First-principles data

At the HSE06 level, YB6 in Pm-3m shows an elastic stiffness constant C33 of 485 GPa, an elastic stiffness constant C44 of 35.0 GPa and an elastic stiffness constant C66 of 35.0 GPa. At the PBEsol level, CNbSnTi in P6̄m2 shows an elastic stiffness constant C33 of 283.8 GPa, an elastic stiffness constant C44 of 108.2 GPa, a ν_VRH of 0.275, a polycrystalline longitudinal sound velocity of 6.128 km s⁻¹, a transverse sound velocity vt of the polycrystalline aggregate of 3.415 km s⁻¹ and a ΘD (elastic) of 459.7 K. At the r2SCAN+D4 level, alpha-Tl shows an elastic stiffness constant C33 of 55.4 GPa, an elastic stiffness constant C44 of 8.0 GPa and an elastic stiffness constant C66 of 3.5 GPa. In experiments on it, the C33 is 54.9 GPa (α-Tl, hcp), the C44 is 7.26 GPa (single crystal, 300 K) and the C66 is 2.7 GPa (hcp, 300 K). According to PBEsol, ScAlN2 in P-3m1 has an elastic stiffness constant C33 of 531.1 GPa, an elastic stiffness constant C44 of 161.5 GPa, a ν_VRH of 0.207, a polycrystalline longitudinal sound velocity of 10.36 km s⁻¹, a transverse sound velocity vt of the polycrystalline aggregate of 6.293 km s⁻¹ and a ΘD (elastic) of 968.7 K. According to RPBE, Mg48Si34O85(OH)62 in Pm has an elastic stiffness constant C33 of 178 GPa, an elastic stiffness constant C44 of 60.3 GPa and an elastic stiffness constant C66 of 12.3 GPa. At the PBEsol level, Al₃Cu₃NbW in P4mm shows an elastic stiffness constant C33 of 214.1 GPa, an elastic stiffness constant C44 of 90.41 GPa, a ν_VRH of 0.309, a polycrystalline longitudinal sound velocity of 5.549 km s⁻¹, a transverse sound velocity vt of the polycrystalline aggregate of 2.915 km s⁻¹ and a ΘD (elastic) of 401.7 K. According to PBEsol, Cu2AgZn in P4/mmm has an elastic stiffness constant C33 of 142.3 GPa, an elastic stiffness constant C44 of 86.99 GPa and a ν_VRH of 0.396. At the r2SCAN level, ordered MgS₀.₅Se₀.₅ in R3̄m shows an elastic stiffness constant C33 of 145.8 GPa, an elastic stiffness constant C44 of 50.32 GPa, a ν_VRH of 0.215, a polycrystalline longitudinal sound velocity of 6.377 km s⁻¹, a transverse sound velocity vt of the polycrystalline aggregate of 3.843 km s⁻¹ and a ΘD (elastic) of 474.7 K. According to PBEsol, Al₂Fe₂Si in P3̄m1 has an elastic stiffness constant C33 of 319.4 GPa, an elastic stiffness constant C44 of 90.12 GPa, a ν_VRH of 0.296, a polycrystalline longitudinal sound velocity of 7.455 km s⁻¹, a transverse sound velocity vt of the polycrystalline aggregate of 4.010 km s⁻¹ and a ΘD (elastic) of 568.5 K. At the PBEsol level, CsNaSb in I4/mmm shows an elastic stiffness constant C33 of 33.67 GPa, an elastic stiffness constant C44 of 3.55 GPa, a ν_VRH of 0.292, a polycrystalline longitudinal sound velocity of 2.498 km s⁻¹, a transverse sound velocity vt of the polycrystalline aggregate of 1.355 km s⁻¹ and a ΘD (elastic) of 131.0 K. According to r2SCAN, Ca₄NiO₆ in R3̄c has an elastic stiffness constant C33 of 265.7 GPa, an elastic stiffness constant C44 of 73.51 GPa, a ν_VRH of 0.257, a polycrystalline longitudinal sound velocity of 7.510 km s⁻¹, a transverse sound velocity vt of the polycrystalline aggregate of 4.297 km s⁻¹ and a ΘD (elastic) of 618.9 K. At the PBEsol level, Ni₇W₆ in R3̄m shows an elastic stiffness constant C33 of 527.6 GPa, an elastic stiffness constant C44 of 109.3 GPa, a ν_VRH of 0.328, a polycrystalline longitudinal sound velocity of 5.420 km s⁻¹, a transverse sound velocity vt of the polycrystalline aggregate of 2.743 km s⁻¹ and a ΘD (elastic) of 393.7 K.